Simulation summary

When Cd2SnSe4 (space group I-4) is calculated with G0W0 from HSE06 with spin-orbit coupling, the E$_{inv}$ (G0W0, negative for inverted bands) is 2.05 eV and the energy margin of the class assignment at the G0W0 level is 2.05 eV.